Computed values

- MgSn2HgTe4 (P2/m): HSE12s calculated band gap 0.0 eV
- Br16Ti7 (P21/c): r2SCAN+U+rVV10 electrons per atom (filled shells, Ti 3d) 2.6, band centre from the valence band top (filled shells, Ti 3d) -1.85 eV, electrons per atom (filled shells, Br 4p) 5.4, band centre from the valence band top (filled shells, Br 4p) -3.83 eV
- phosphorus(V) sulfide (C2/c): r2SCAN+rVV10 electrons per atom (filled shells, P 3p) 2.8, electrons per atom (filled shells, S 3p) 4.4, band centre from the valence band top (filled shells, S 3p) -2.80 eV
- Ni9O10 (P-1): r2SCAN+U (remark: without scattering by spins) lattice thermal conductivity along a at 300 K by the Boltzmann equation in r2SCAN+U 12.89 W/(m K), lattice thermal conductivity along b at 300 K by the Boltzmann equation in r2SCAN+U 13.37 W/(m K), lattice thermal conductivity along c at 300 K by the Boltzmann equation in r2SCAN+U 10.61 W/(m K), lattice thermal conductivity in its best direction at 300 K by the Boltzmann equation in r2SCAN+U 13.40 W/(m K), mean lattice thermal conductivity with one isotope of each element at 300 K by the Boltzmann equation in r2SCAN+U 12.42 W/(m K)
- ordered In0.2Al0.8Sb (Imm2), Sb_Al defect, Wyckoff 4d, x = 0, y = 0.2, z = 0.0: HSE (remark: further charges may be stable) transition level above valence band (+2/+1) 0.42 eV, transition level below conduction band (+2/+1) 1.18 eV, transition level above valence band (+1/0) 0.79 eV, transition level below conduction band (+1/0) 0.81 eV
- AsTeTi (Immm): HSE06 + spin-orbit coupling undoped Seebeck coefficient (c, 300 K) 18 μV/K, undoped Seebeck coefficient (c, 600 K) 25 μV/K, undoped Seebeck coefficient (c, 900 K) 24 μV/K
- hafnium oxide (110) (Fm-3m) (distorted by relaxation) on top of ruthenium dioxide (100) (P42/mnm): r2SCAN+rVV10 (remark: this method missed its lab check) static permittivity of the film's bulk crystal along the normal 31.9, electronic permittivity of the film's bulk crystal along the normal 4.93
- BaCaAgBi (F-43m): r2SCAN + spin-orbit coupling valence spin splitting 120 meV, valence spin splitting coefficient α 1.8 eV Å, conduction spin splitting 0.00 meV
- CmMnPO (P4/nmm): HSE calculated least direct gap 1.72 eV, calculated band gap with spin-orbit coupling 1.50 eV
- ordered Cd0.25Zn0.75Te (P-43m), Zn_i defect: r2SCAN+rVV10 with HSE06 band edges transition level above valence band (+2/+1) 1.16 eV, transition level below conduction band (+2/+1) 0.89 eV, transition level above valence band (+1/0) 1.46 eV, transition level below conduction band (+1/0) 0.58 eV
- alpha-BiClO3Se, temperature: 300 K: r²SCAN lattice thermal conductivity (a) 0.67 W/(m K), lattice thermal conductivity (b) 1.3 W/(m K), lattice thermal conductivity (c) 1.1 W/(m K)
- LiLa2RuO6 (P21/c), neutral O vacancy: r²SCAN change of the net moment by a vacancy 1.58 μB